Pb on the Ga site (4-fold site) in In$_{4}$Ga$_{2}$N$_{5}$As in P1, no. 1 (1 in every 4 substituted) was studied in DFT (r2SCAN), where its unit-cell parameter a equals 3.444 Å, its lattice parameter b equals 5.978 Å, its unit-cell edge length c equals 10.06 Å, its mean distance between the dopant and its 4 nearest neighbours equals 2.572 Å and its relative variation of the volume per atom equals 7.311 %.